{"formula": "La3IrPt", "sg": "C2/m", "xc": "r²SCAN", "reflectance at a wavelength of 450 nm [%]": 40, "reflectance at a wavelength of 550 nm [%]": 37, "reflectance at a wavelength of 633 nm [%]": 44, "reflectance at a wavelength of 650 nm [%]": 45}
{"formula": "V5W5Si6", "sg": "Cm, #8", "xc": "r²SCAN", "remark": "metallic, and in good metals electrons carry most of the heat", "electronic contribution to the thermal conductivity at 300 K (Wiedemann–Franz law) [W/mK]": 5.3, "B/G ratio": 1.76, "vl [km s⁻¹]": 6.51, "S-wave velocity VS [km s⁻¹]": 3.70, "average elastic wave velocity vm [km s⁻¹]": 4.12, "Debye temperature (ΘD) [K]": 513, "theoretical minimum κL [W/mK]": 1.4}